Simulation summary

ScCuS2 (P3m1) was studied in PBE, where its unit-cell volume equals 73.58 Å³, its number of formula units Z equals 1 and its volume per atom equals 18.40 Å³.

Within r2SCAN, Mn3WO6 (R-3) is found to have a unit cell volume (hexagonal axes, Z = 6) of 702.0 Å³.